We ran DFT-r2SCAN on In$_3$CuY$_2$ [No. 156] and found that its ratio of absorption cross-section to particle volume for a small sphere suspended in water at wavelengths of 400 to 700 nm is 13 μm²/μm³ and its ratio of absorption cross-section to particle volume for a small sphere suspended in water at wavelengths of 700 to 1350 nm is 3.4 μm²/μm³. When Cu$_3$Ni$_5$ [No. 65] is calculated with r2SCAN+SOC, the spin magnetization μ₀M is 0.35 T. When Cu2ZnSnS2Te2 [Fmm2] (at 4 GPa) is calculated with PET-OMat-S (machine-learned potential), the softest optical mode frequency at q = 0 (negative if unstable) is 45.01 cm-1. When ThS2Br2 [C2/m] is calculated with r2SCAN+rVV10, the principal component of the electric field gradient at the thorium site is 7.30 ×10²¹ V/m², the thorium electric field gradient (EFG) asymmetry parameter is 0.24, the magnitude of C$_Q$(Th) is 549 MHz, the highest nuclear quadrupole resonance frequency of thorium is 163 MHz, the principal component of the electric field gradient at the bromine site is -9.21 ×10²¹ V/m² and the bromine electric field gradient (EFG) asymmetry parameter is 0.74. When the (100) surface plane of AuCs$_2$H$_5$ [No. 107] (12.4 Å film) is calculated with DFT-PBEsol, the E$_{surf}$ is 0.15 J/m². We ran HSEsol on Y3NiLi2Al3 [P-62m] (on the lattice of Y3NiZn2Al3) and found that its theoretical energy band gap is 0.00 eV. We ran r2SCAN+U+rVV10 on LiTl3Co2Cl8 [P-3m1] and found that its convex hull distance ΔE$_{hull}$ is 47 meV atom⁻¹, its D$_{calc}$ is 4.62 g/cm³ and its ΔE$_f$ with SOC is -1.170 eV atom⁻¹. We ran r2SCAN and r2SCAN+rVV10 on Fe2P-type barium chloride and found that its high-frequency relative permittivity is 3.12, its ionic part of the relative permittivity is 6.50, its refr. index is 1.77, its optical anisotropy Δn is 0.022, its sub-bandgap reflectance is 0.077 and its electronic polarisability is 8.54 Å³ per formula unit. In experiments on BaCl2 (α, Pnma), the refractive index is 1.73 (at 589 nm). We ran DFT-r2SCAN on Co$_2$PuB$_2$ [No. 139] and found that its bulk elastic modulus is 143 GPa. When MnNi2Zn4 [R-3m] is calculated with MACE-MPA-0 (machine-learned potential) (remark: without LO-TO splitting), the highest Γ-point phonon frequency is 239 cm-1. When CuNi$_3$Ca$_2$ [No. 166] is calculated with DFT-r2SCAN, the principal component of the electric field gradient at the calcium site is -0.14 ×10²¹ V/m², the calcium electric field gradient (EFG) asymmetry parameter is 0.00, the magnitude of C$_Q$(Ca) is 0.137 MHz, the highest nuclear quadrupole resonance frequency of calcium is 0.029 MHz, the principal component of the electric field gradient at the nickel site is -2.67 ×10²¹ V/m² and the nickel electric field gradient (EFG) asymmetry parameter is 0.19. When Zr4Co2In5 [P2/m] is calculated with DFT-r2SCAN, the C46 is 2.1 GPa. We ran DFT-r2SCAN on arsenopyrite-type RuSbTe [P21/c] and found that its Fröhlich α (electrons) is 0.526, its polaronic binding energy of a conduction electron is 16 meV, its electron-polaron mass m$_{pol}$ is 2.3 mₑ, its α$_h$ is 0.302, its hole-polaron binding energy E$_b$ is 9.0 meV and its polaron mass for holes is 0.75 mₑ. When NiLiN [No. 26] is calculated with DFT-r2SCAN, the formation energy is -0.11 eV atom⁻¹. When Ti3Pt4As4 [I-42m] is calculated with DFT-r2SCAN, the ΔE(VB1–VB2) is 0.03 eV. We ran HSE06+D3 on boron monoselenide [No. 42] and found that its softest optical mode frequency at q = 0 (negative if unstable) is 125.3 cm-1.